Calculations on rhombohedral BIrO₃ (R3̄c, rhombohedral) (temperature: 300) with DFT (r2SCAN) yield a lattice thermal conductivity along the most conductive direction at 300 K (BTE, r2SCAN) of 75.77 W/(m·K), an average lattice thermal conductivity κ_L at 300 K without isotope scattering (Boltzmann transport equation, r2SCAN) of 74.57 W/(m·K), a r2SCAN BTE 4ph share of heat-carrying phonon scattering at T = 300 K of 3.0 %, a mean free path above which phonons carry half of the heat at 300 K (Boltzmann transport, r²SCAN) of 168.3 nm, a κ_L along a at 300 K (BTE, r2SCAN) of 75.77 W/(m·K) and a lattice thermal conductivity along the b axis at 300 K (BTE, r2SCAN) of 75.77 W/(m·K).
Calculations on Na2ThPa2Te6 (C2/m) with r2SCAN+rVV10 yield an E_f of -1.13 eV per atom.
Calculations on Ta4NiAs (I422) with DFT (r2SCAN) yield a nearest-neighbour bond length d(Ni–As) of 2.49 Å and a nearest-neighbour bond length d(Ta–Ni) of 2.65 Å.
With DFT (r2SCAN), we obtain for monoclinic CaCuH₄Rb (P2₁/m, monoclinic) a V_zz at the Rb nucleus of 4.18 ×10²¹ V/m², an EFG asymmetry parameter η at the Rb site of 0.90, a Rb NQCC (absolute value) of 13.5 MHz, a frequency of the uppermost Rb NQR line of 7.61 MHz, a V_zz at the Ca nucleus of -1.35 ×10²¹ V/m² and an EFG asymmetry parameter η at the Ca site of 0.21.
Calculations on tetragonal CaNbP (P4/nmm, tetragonal) (at the lattice parameters of CaZrP) with DFT (PBEsol) yield a product of resistivity and electron mean free path along the c direction of 24.22 10⁻¹⁶ Ω m².
Calculations on Tl2Ga2S3Te (P3m1) (at 1.5 GPa) with r2SCAN+D3(BJ) yield a relative change in volume ΔV/V_0 of -4.465 %.
Calculations on orthorhombic CuNZr₃(011) surface (Cmcm, orthorhombic) with DFT (r2SCAN) yield a work function of 3.51 eV.
With DFT (r2SCAN), we obtain for tetragonal AlSbY (P4/nmm, tetragonal) an E_f of -0.63 eV per atom.